Computed values

Compound	Space group	Functional	Result
cesium tin sulfide Cs₂Sn₂S₃	I4̄	r²SCAN	density 3.62 g/cm³; cohesive energy 3.30 eV/atom
Mg₂Y Laves phase	-	phonons alone in r²SCAN, at 300 K	mean free path of electrons at 300 K in r2SCAN 4.4 nm
rubidium indium selenide RbInSe₂	R3̄m	HSE	calculated least direct gap 2.17 eV
Cs2PbSnCl6	P4/mmm	PET-OMAD-S (machine-learned potential)	formation energy -1.51 eV/atom